Computed values

compound	space group	method	remark	total magnetic moment [μB/formula unit]
FeCu2SiSe4	Fmm2	hybrid DFT (HSE06)	not the ground state	4.0
V2Ni3O8	Cmce	DD-r²SCANH	-	6.00
UNaKBr6	P-31c	r²SCAN+U	-	2.00
NaAtF6	R-3	DFT (r2SCAN)	-	0.00
MnPtSe4	P-1	MS0	-	0.00
FeMg14CaO16	Pmmm	r²SCAN+U	-	0.00
Ni2PdMn	C2/m	HSE03	doubtful: it relaxed to a cell whose proportions differ from the given one's by over 8%; another spin order may be lower	6.05
CaAl2O4	P2/m	DFT (r2SCAN)	-	0.00